BaInF5 [C2/c] by DFT-r2SCAN -> cell volume per atom 19.9 A^3/atom